{"formula": "Sr2HfZrO6", "sg": "P4/m, No. 83", "xc": "BLYP", "unit cell volume (10 atoms) [Å³]": 145.9}
{"formula": "AuSe", "sg": "C2/m", "xc": "optB88-vdW", "unit cell volume [Å³]": 193.3, "number of formula units Z": 4}
{"formula": "AlB5N4P2", "sg": "Amm2, No. 38", "xc": "rev-vdW-DF2", "unit cell volume (24 atoms) [Å³]": 285.0, "volume per atom [Å³]": 11.88}
{"formula": "SrLaGe", "sg": "Pnma, No. 62", "xc": "r2SCAN", "unit cell volume (Z = 4) [Å³]": 408.4, "volume per atom [Å³]": 34.03}
{"formula": "Mo3C2", "sg": "R-3c, No. 167", "xc": "r2SCAN", "unit cell volume (hexagonal axes) [Å³]": 350.7, "number of atoms in the cell": 30, "volume per atom [Å³]": 11.69}
{"formula": "ZrNiSi2", "sg": "P4/mmm, No. 123", "xc": "PET-OMat-S (machine-learned potential)", "unit cell volume (Z = 1) [Å³]": 58.24, "volume per atom [Å³]": 14.56}
{"formula": "HfZr3Ag2", "sg": "P4mm, No. 99", "xc": "r2SCAN", "unit cell volume [Å³]": 126.6, "number of formula units Z": 1}
{"formula": "CGeSi6", "sg": "P3m1", "xc": "PBE", "unit cell volume (Z = 1) [Å³]": 145.4, "volume per atom [Å³]": 18.17}
{"formula": "Pb4HfZrTi2O12", "sg": "I4mm, No. 107", "xc": "r2SCAN", "unit cell volume [Å³]": 543.3, "number of formula units Z": 2}
{"formula": "AgAu2Zn", "sg": "Fm-3m, No. 225", "xc": "PBEsol", "unit cell volume [Å³]": 258.6, "number of atoms in the cell": 16, "volume per atom [Å³]": 16.16}
{"formula": "Rb2AsPS4", "sg": "P1, No. 1", "xc": "PBEsol", "unit cell volume [Å³]": 245.0, "number of atoms in the cell": 8}
{"formula": "BaFeSi4O10", "sg": "P4/ncc", "xc": "r²SCAN+U", "unit cell volume (64 atoms) [Å³]": 922.9}